Calculated properties

PET-OMat-S (machine-learned potential) predicts that hexagonal NiSn (P6₃/mmc) has a conventional cell volume (4 atoms) of 69.79 Å³.

HSE gives monoclinic Ga₂Se₅ (C2) a conventional cell volume of 418.6 Å³, a number of atoms in the cell of 14 and a volume per atom of 29.90 Å³.

r²SCAN gives monoclinic Li₂CdSiSe₂STe (Cm) a conventional cell volume (16 atoms) of 391.5 Å³ and a volume per atom of 24.47 Å³.

GGA-PBE predicts that tetragonal ThCrSi (P4/nmm) has a conventional cell volume of 121.6 Å³ and a number of formula units Z of 2.

r²SCAN predicts that orthorhombic Sr₂Al₂Se₅ (Ima2) has a conventional cell volume of 954.7 Å³ and a number of formula units Z of 4.

MS-PBEl predicts that rhombohedral SrCa₃Mg₆Ga₂ (R3m) has a conventional cell volume (hexagonal axes) of 990.2 Å³ and a number of formula units Z of 3.

r2SCAN+SOC gives orthorhombic YGa (Cmcm) a conventional cell volume of 191.3 Å³ and a number of atoms in the cell of 8.

MACE-MPA-0+D3(BJ) (machine-learned potential) predicts that tetragonal LiBiSe₂ (P4mm) has a conventional cell volume (4 atoms) of 97.08 Å³ and a volume per atom of 24.27 Å³.

GGA-PBE predicts that rhombohedral HgZnSSe (R3m) has a conventional cell volume (hexagonal axes) of 301.2 Å³ and a number of atoms in the cell of 12.

r²SCAN predicts that SrCaZr2O6 (P4/mmm) has a conventional cell volume of 140.9 Å³ and a number of atoms in the cell of 10.

r²SCAN predicts that tetragonal IrIn₆ (P4/mmm) has a conventional cell volume of 168.6 Å³ and a number of atoms in the cell of 7.

GGA-PBE gives trigonal LaAl₂Ga₂ (P3̄m1) a conventional cell volume of 115.9 Å³, a number of atoms in the cell of 5 and a volume per atom of 23.18 Å³.

r²SCAN predicts that rhombohedral LuAl₃C₃ (R3m) has a conventional cell volume (hexagonal axes, 63 atoms) of 764.2 Å³.

optPBE-vdW predicts that Hf3ZrS2 (P-3m1) has a conventional cell volume (12 atoms) of 238.1 Å³ and a volume per atom of 19.84 Å³.

r²SCAN predicts that ZrSi (Cmcm) has a conventional cell volume of 301.8 Å³, a number of formula units Z of 8 and a volume per atom of 18.86 Å³.

HISS predicts that tetragonal Ag₂CuSbTe₄ (I4̄2m) has a conventional cell volume (Z = 2) of 500.9 Å³ and a volume per atom of 31.31 Å³.